Simulation summary

[r²SCAN] CoPt₄Zn in P4/mmm, no. 123: volume of the conventional unit cell (Z = 1) = 85.58 Å³
[LDA] AgSb in P4/mmm, no. 123: volume of the conventional unit cell (2 atoms) = 42.03 Å³
[Stillinger-Weber (force field)] Cd3SeTe2 in I-4m2: volume of the conventional unit cell = 381.6 Å³, number of atoms in the cell = 12
[WC] Mg₆Ga₂N in Fm3̄m, no. 225: volume of the conventional unit cell (Z = 4) = 631.9 Å³
[LDA] hcp Ar: volume of the conventional unit cell (2 atoms) = 60.07 Å³
[PBEsol] Ag8Ge in C2/m: volume of the conventional unit cell (18 atoms) = 300.4 Å³, volume per atom = 16.69 Å³
[SevenNet-0 (machine-learned potential)] Pb2HfTiO6 in R3m: volume of the conventional unit cell (hexagonal axes) = 409.9 Å³, number of formula units Z = 3, volume per atom = 13.66 Å³
[SevenNet-l3i5 (machine-learned potential)] Sc₃In₂N₅ in I4/mmm, no. 139: volume of the conventional unit cell = 243.3 Å³, number of formula units Z = 2
[MACE-MPA-0 (machine-learned potential)] SnGeSiO₆ in P2, no. 3: volume of the conventional unit cell (Z = 1) = 158.4 Å³, volume per atom = 17.61 Å³
[r²SCAN] Os₂NbAl in Fm3̄m, no. 225: volume of the conventional unit cell = 237.6 Å³, number of formula units Z = 4
[HSE06] Pr3SbO7 in Cmcm: volume of the conventional unit cell (Z = 4) = 645.0 Å³
[r²SCAN] VCrF₆ in R3̄, no. 148: volume of the conventional unit cell (hexagonal axes) = 285.2 Å³, number of formula units Z = 3